Cd4TeS3 [P-43m, No. 215] / PET-OMAD-S+D3(BJ) (machine-learned potential) / unit cell volume 208.5 Å³ / number of formula units Z 1
TcMo2Se3 [P2_1/m, No. 11] / r²SCAN / unit cell volume 291.6 Å³ / number of formula units Z 2
LaYO3 [P3m1] / PBEsol / cell volume V 73.63 Å³ / number of atoms in the cell 5
Bi3In6Te2Se [C2/m, No. 12] / r²SCAN / unit cell volume 710.2 Å³ / number of formula units Z 2